{"compound": "Mn₃RhPd₁₂", "space_group": "P4/mmm", "method": "r²SCAN", "plasma energy ħω_p [eV]": 5.25, "rms electron group velocity at EF [×10⁵ m/s]": 4.43, "resistivity–mean free path product (ρλ) [×10⁻¹⁶ Ω m²]": 10.5, "lowest Drude plasma frequency [eV]": 4.78, "ωp,max [eV]": 5.47, "best-axis ρλ [×10⁻¹⁶ Ω m²]": 9.16}
{"compound": "Y3PdZn", "space_group": "Fmmm", "method": "r²SCAN", "plasma energy ħω_p [eV]": 2.56, "rms electron group velocity at EF [×10⁵ m/s]": 2.90, "resistivity–mean free path product (ρλ) [×10⁻¹⁶ Ω m²]": 23.8, "lowest Drude plasma frequency [eV]": 1.69, "ωp,max [eV]": 3.26, "best-axis ρλ [×10⁻¹⁶ Ω m²]": 15.4}
{"compound": "Sm₂NiGa₉Ge₂", "space_group": "P4/nmm", "method": "r²SCAN", "plasma energy ħω_p [eV]": 3.02, "rms electron group velocity at EF [×10⁵ m/s]": 5.18, "resistivity–mean free path product (ρλ) [×10⁻¹⁶ Ω m²]": 31.0, "lowest Drude plasma frequency [eV]": 2.05, "ωp,max [eV]": 3.40, "best-axis ρλ [×10⁻¹⁶ Ω m²]": 24.7}
{"compound": "Hf₃Zr₃ZnBi₂", "space_group": "P6̄2m", "method": "r²SCAN", "plasma energy ħω_p [eV]": 2.52, "rms electron group velocity at EF [×10⁵ m/s]": 3.50, "resistivity–mean free path product (ρλ) [×10⁻¹⁶ Ω m²]": 27.2, "lowest Drude plasma frequency [eV]": 1.53, "ωp,max [eV]": 3.80, "best-axis ρλ [×10⁻¹⁶ Ω m²]": 11.8}
{"compound": "DyPtSn", "space_group": "P6̄2m", "method": "r²SCAN", "plasma energy ħω_p [eV]": 2.95, "rms electron group velocity at EF [×10⁵ m/s]": 5.01, "resistivity–mean free path product (ρλ) [×10⁻¹⁶ Ω m²]": 29.2, "lowest Drude plasma frequency [eV]": 2.31, "ωp,max [eV]": 3.94, "best-axis ρλ [×10⁻¹⁶ Ω m²]": 16.1}
{"compound": "La₃BiPN", "space_group": "P2₁/m", "method": "r²SCAN+rVV10", "plasma energy ħω_p [eV]": 0.55, "rms electron group velocity at EF [×10⁵ m/s]": 3.42, "resistivity–mean free path product (ρλ) [×10⁻¹⁶ Ω m²]": 625, "lowest Drude plasma frequency [eV]": 0.11, "ωp,max [eV]": 0.88, "best-axis ρλ [×10⁻¹⁶ Ω m²]": 269}
{"compound": "HoPd₂Si", "space_group": "Pnma", "method": "r²SCAN", "plasma energy ħω_p [eV]": 2.46, "rms electron group velocity at EF [×10⁵ m/s]": 3.53, "resistivity–mean free path product (ρλ) [×10⁻¹⁶ Ω m²]": 31.0, "lowest Drude plasma frequency [eV]": 1.95, "ωp,max [eV]": 2.97, "best-axis ρλ [×10⁻¹⁶ Ω m²]": 22.0}
{"compound": "Mg₃TaPt₄", "space_group": "P4/mmm", "method": "r²SCAN", "plasma energy ħω_p [eV]": 5.68, "rms electron group velocity at EF [×10⁵ m/s]": 7.53, "resistivity–mean free path product (ρλ) [×10⁻¹⁶ Ω m²]": 12.4, "lowest Drude plasma frequency [eV]": 5.22, "ωp,max [eV]": 5.90, "best-axis ρλ [×10⁻¹⁶ Ω m²]": 11.7}
{"compound": "CoNiCu", "space_group": "P4/nmm", "method": "r²SCAN", "plasma energy ħω_p [eV]": 6.61, "rms electron group velocity at EF [×10⁵ m/s]": 5.35, "resistivity–mean free path product (ρλ) [×10⁻¹⁶ Ω m²]": 7.53, "lowest Drude plasma frequency [eV]": 6.47, "ωp,max [eV]": 6.68, "best-axis ρλ [×10⁻¹⁶ Ω m²]": 6.84}
{"compound": "SrFe₂AsP", "space_group": "I4mm", "method": "r²SCAN", "plasma energy ħω_p [eV]": 1.22, "rms electron group velocity at EF [×10⁵ m/s]": 3.34, "resistivity–mean free path product (ρλ) [×10⁻¹⁶ Ω m²]": 115, "lowest Drude plasma frequency [eV]": 1.18, "ωp,max [eV]": 1.29, "best-axis ρλ [×10⁻¹⁶ Ω m²]": 114}
{"compound": "La₂Pd₄AgGe₃", "space_group": "P4̄m2", "method": "r²SCAN", "plasma energy ħω_p [eV]": 4.24, "rms electron group velocity at EF [×10⁵ m/s]": 4.88, "resistivity–mean free path product (ρλ) [×10⁻¹⁶ Ω m²]": 14.6, "lowest Drude plasma frequency [eV]": 3.49, "ωp,max [eV]": 4.57, "best-axis ρλ [×10⁻¹⁶ Ω m²]": 12.8}
{"compound": "SrMg3Al2", "space_group": "C2/m", "method": "r²SCAN", "plasma energy ħω_p [eV]": 3.76, "rms electron group velocity at EF [×10⁵ m/s]": 5.98, "resistivity–mean free path product (ρλ) [×10⁻¹⁶ Ω m²]": 22.2, "lowest Drude plasma frequency [eV]": 2.83, "ωp,max [eV]": 4.43, "best-axis ρλ [×10⁻¹⁶ Ω m²]": 16.5}
{"compound": "Ti₄Zn₅Ga₂", "space_group": "P2/m", "method": "r²SCAN", "plasma energy ħω_p [eV]": 2.70, "rms electron group velocity at EF [×10⁵ m/s]": 3.00, "resistivity–mean free path product (ρλ) [×10⁻¹⁶ Ω m²]": 21.6, "lowest Drude plasma frequency [eV]": 2.30, "ωp,max [eV]": 3.09, "best-axis ρλ [×10⁻¹⁶ Ω m²]": 17.3}
{"compound": "BaPt₃Ge₂", "space_group": "C2/m", "method": "r²SCAN", "plasma energy ħω_p [eV]": 2.65, "rms electron group velocity at EF [×10⁵ m/s]": 3.54, "resistivity–mean free path product (ρλ) [×10⁻¹⁶ Ω m²]": 27.5, "lowest Drude plasma frequency [eV]": 2.03, "ωp,max [eV]": 3.19, "best-axis ρλ [×10⁻¹⁶ Ω m²]": 19.5}
{"compound": "Hf₂MnFe", "space_group": "P4/mmm", "method": "r²SCAN", "plasma energy ħω_p [eV]": 5.72, "rms electron group velocity at EF [×10⁵ m/s]": 4.34, "resistivity–mean free path product (ρλ) [×10⁻¹⁶ Ω m²]": 7.27, "lowest Drude plasma frequency [eV]": 5.55, "ωp,max [eV]": 6.05, "best-axis ρλ [×10⁻¹⁶ Ω m²]": 6.00}
{"compound": "Sc₁₂Co₅Te", "space_group": "Immm", "method": "r²SCAN", "plasma energy ħω_p [eV]": 1.40, "rms electron group velocity at EF [×10⁵ m/s]": 1.91, "resistivity–mean free path product (ρλ) [×10⁻¹⁶ Ω m²]": 53.2, "lowest Drude plasma frequency [eV]": 1.32, "ωp,max [eV]": 1.50, "best-axis ρλ [×10⁻¹⁶ Ω m²]": 43.6}